Calculated properties

Q: What does HSE06 hybrid DFT give for a (110) slab of tetragonal MnCoGa (I4mm) (10.4 Å thick film)?
A: The net magnetic moment μ is 1.7 Bohr magnetons per atom.

Task: estimate the r²SCAN+rVV10 result for Ca3LuSb3 (Cc).
Answer: energy above the ground-state hull 7 meV atom⁻¹, crystal binding energy relative to isolated atoms 4.05 eV atom⁻¹, ρ_calc 5.45 g/cm3 and formation energy with SOC -1.243 eV atom⁻¹

Q: What does HSE06 hybrid DFT give for orthorhombic BaCuSn2Se4 (Cmcm)?
A: The calculated band gap is 0.0 eV.

Task: estimate the DFT (PBEsol) result for Ge substituting for P in In3N2P (Cc) (1 in 6) (remark: doubtful).
Answer: net spin magnetisation per cell 0.398 μB and highest spin magnetic moment among all atomic sites 0.089 μB

Task: estimate the r²SCAN+rVV10 result for amorphous In37Sn34Zn29 oxide (remark: a learned potential made the glass; this method failed its lab check; its conductivities tend to be low).
Answer: AF thermal conductivity at 100 K 0.444 W/(m K), AF thermal conductivity at 150 K 0.583 W/(m K), AF thermal conductivity at 200 K 0.680 W/(m K), AF thermal conductivity at 250 K 0.747 W/(m K), AF thermal conductivity at 400 K 0.849 W/(m K) and AF thermal conductivity at 500 K 0.879 W/(m K)

Q: What does r²SCAN+rVV10 give for P-3m1 TiTe2(0001) on C2/c LaNbO4(110)?
A: The shortest interatomic distance across the interface is 3.09 angstrom and the potential step due to the interface dipole is 0.360 eV.

Q: What does r2SCAN meta-GGA give for cubic MoSCl (F-43m)?
A: The mean Bader basin volume V_Bader of Mo is 13.1 Å3, the mean Bader basin volume V_Bader of S is 21.4 Å3 and the mean Bader basin volume V_Bader of Cl is 23.6 Å3.

Task: estimate the HSE06 hybrid DFT result for substitutional Sb on the Sn site next to the Sn vacancy in tetragonal rutile SnO2 (remark: the host may rearrange around Sb_Sn–v_Sn(0); Sb_Sn–v_Sn can rearrange into a lower defect; the host may rearrange around v_Sn(-1); v_Sn can rearrange into a lower defect).
Answer: binding energy E_b for Sb_Sn^{•} + V_Sn′ -> (Sb_Sn-V_Sn)^{×} (isolated defects minus complex) 1.12 eV

Q: What does r2SCAN meta-GGA give for cubic RbK4Pu3O12 (Im-3m)?
A: The energy above the ground-state hull is 29 meV atom⁻¹, the crystal binding energy relative to isolated atoms is 4.84 eV atom⁻¹, the ρ_calc is 5.81 g/cm3 and the formation energy with SOC is -2.514 eV atom⁻¹.

Task: estimate the r2SCAN meta-GGA result for Sr2AgGe2Si (Fmmm).
Answer: per-atom electron population of the occupied Si(3p) states 3.4 and silicon 3p band centre (filled states only, Fermi level at zero) -2.85 eV

Task: estimate the r²SCAN+rVV10 result for trigonal ordered Rb0.5K0.5HgAs (P-3m1).
Answer: enthalpy of formation -0.4 eV atom⁻¹

Q: What does r²SCAN+U give for rhombohedral CaNi3(CO3)4 (R32) (absolute temperature 300 K)?
A: The κ_L,a is 2.7 W/(m K) and the phonon thermal conductivity along b is 2.7 W/(m K).

Task: estimate the r2SCAN meta-GGA result for cubic BaSrZrNbO6 (F-43m).
Answer: B_0 175 GPa

Q: What does HSE06 hybrid DFT give for N on O's site next to Sr on Hf's site in monoclinic HfO2 (P21/c)?
A: The binding energy E_b for N_O^{••••} + Sr_Hf′′ -> (N_O-Sr_Hf)^{••} (isolated defects minus complex) is 2.89 eV, the binding energy E_b for N_O^{•} + Sr_Hf′′ -> (N_O-Sr_Hf)′ (isolated defects minus complex) is 1.18 eV and the binding energy E_b for N_O′ + Sr_Hf′′ -> (N_O-Sr_Hf)′′′ (isolated defects minus complex) is -0.82 eV.

Task: estimate the r²SCAN+rVV10 result for amorphous Zn60Sn30In10 oxide (remark: a learned potential made the glass).
Answer: volumetric mass density 6.103 g/cm3, Young's modulus 112.948 GPa, average cation coordination number 4.864, mean bond length 2.040 angstrom and formation energy per atom (E_form) -1.656 eV atom⁻¹

Task: estimate the r²SCAN+rVV10 result for KAuSe2 (P4/mbm) (at 300 K).
Answer: κ_L,a 0.83 W/(m K), phonon thermal conductivity along b 0.83 W/(m K) and phonon thermal conductivity parallel to c 7.7 W/(m K)

Task: estimate the r2SCAN meta-GGA result for cubic perovskite BaBiO3.
Answer: shear modulus 65 GPa and Young's modulus 165 GPa

Task: estimate the r²SCAN+rVV10 result for tetragonal Ni2Sc2Te5 (P4/mmm).
Answer: ρ_calc 6.62 g/cm3, decomposition energy ΔE_d (compound minus competing phases) 258 meV atom⁻¹, crystal binding energy relative to isolated atoms 4.05 eV atom⁻¹ and DOS at the Fermi level 0.33 per eV per atom

Task: estimate the r2SCAN meta-GGA result for tetragonal CrFeRh4Ga2 (P4/mmm).
Answer: nearest-neighbour Fe–Rh distance 2.59 angstrom, nearest-neighbour Rh–Ga distance 2.59 angstrom and nearest-neighbour Cr–Rh distance 2.61 angstrom

Task: estimate the DFT (PBEsol) result for SnGeSi2O8 (P3).
Answer: calculated direct band gap 3.431 eV

Q: What does r²SCAN+rVV10 give for amorphous (SiO2)0.75(Al2O3)0.087(TiO2)0.163 (remark: a learned potential made the glass; this method failed its lab check; its conductivities tend to be low)?
A: The AF thermal conductivity at 100 K is 0.429 W/(m K), the AF thermal conductivity at 150 K is 0.593 W/(m K), the AF thermal conductivity at 200 K is 0.708 W/(m K), the AF thermal conductivity at 250 K is 0.791 W/(m K), the AF thermal conductivity at 400 K is 0.942 W/(m K) and the AF thermal conductivity at 500 K is 0.998 W/(m K).

Q: What does r²SCAN+rVV10 give for Y3O4 (P21/c)?
A: The calculated direct band gap is 0.33 eV.

Task: estimate the HSE06 hybrid DFT result for YGaAl2N4 (Pmm2) (remark: without LO-TO splitting).
Answer: highest Γ-point phonon frequency 731 cm⁻¹

Q: What does mBJ give for orthorhombic CaPb2Te3 (Immm) (-0.5% axial strain in the [010] direction)?
A: The calculated band gap is 1.6 eV.

Q: What does r2SCAN meta-GGA give for AlB2-type LuB2 (P6/mmm)?
A: The second-order elastic constant C11 is 447 GPa, the second-order elastic constant C12 is 48.4 GPa, the second-order elastic constant C13 is 70.7 GPa, the second-order elastic constant C33 is 375 GPa and the second-order elastic constant C44 is 185 GPa.

Q: What does r2SCAN meta-GGA give for orthorhombic Sr2AgGeSi2 (Fmmm)?
A: The partial DOS of Sr 4d states at E_F per eV and Sr atom is 0.15, the partial DOS of Ag 4d states at E_F per eV and Ag atom is 0.011, the partial DOS of Ge 4s states at E_F per eV and Ge atom is 0.002, the partial DOS of Ge 4p states at E_F per eV and Ge atom is 0.085 and the partial DOS of Si 3p states at E_F per eV and Si atom is 0.13.

Task: estimate the r2SCAN meta-GGA result for monoclinic GaAl3N3As (Cm).
Answer: lowest zone-center optical phonon frequency (negative if imaginary) 112.7 cm⁻¹

Q: What does r2SCAN meta-GGA give for tetragonal SrRh2Sn2 (P4/nmm)?
A: The root-mean-square Fermi velocity is 0.49 ×10⁶ m/s, the logarithmic average phonon frequency ω_log is 9.5 meV, the α²F(ω)/ω-weighted RMS phonon energy is 12 meV, the λ⟨ω²⟩ is 61 meV², the energy below which phonons contribute 50% of the EPC constant λ is 8.8 meV and the highest phonon energy ħω_max is 26 meV.

Task: estimate the r²SCAN + spin-orbit coupling result for orthorhombic BaNi2In (Cmcm).
Answer: magnetocrystalline anisotropy coefficient 0.25 MJ/m³, E_MCA 0.074 meV per magnetic atom and spin-only saturation magnetization μ₀M_s 0.08 T

Q: What does WC give for rhombohedral SrY2Al9 (R-3m)?
A: The calculated band gap is 0.0 eV.

Task: estimate the r2SCAN meta-GGA result for monoclinic Pd2Au3In2 (C2/m).
Answer: B_0 134 GPa

Q: What does r²SCAN+rVV10 give for monoclinic SrAuCrTe3 (P2_1/m)?
A: The mean atomic volume is 27 Å^3/atom.